First-principles data

In4BN2Sb3 (R3m) | DFT (LDA) | unit-cell volume (hexagonal axes, 30 atoms): 646.0 Å³
CdBe5O6 (Cm) | MACE-MPA-0 (machine-learned potential) | unit-cell volume: 203.6 Å³ | number of atoms in the cell: 24
Tb2RuB6 (Pbam) | DFT-r2SCAN | unit-cell volume: 388.4 Å³ | number of atoms in the cell: 36
Pt2RhFe3 (P3m1) | MACE-MPA-0 (machine-learned potential) | unit-cell volume (6 atoms): 83.06 Å³ | volume per atom: 13.84 Å³
CrY2SbO7 (Imma) | DFT-HSE06 | unit-cell volume: 524.9 Å³ | number of formula units Z: 4
Al2Ni3AgHf2 (P-4m2) | DFT-HSE06 | unit-cell volume (8 atoms): 119.0 Å³
CrMo6WN8 (Pm) | DFT (LDA) | unit-cell volume (16 atoms): 151.6 Å³
1H-CaAlSi (P-6m2) | MACE-MPA-0 (machine-learned potential) | unit-cell volume (Z = 1): 67.09 Å³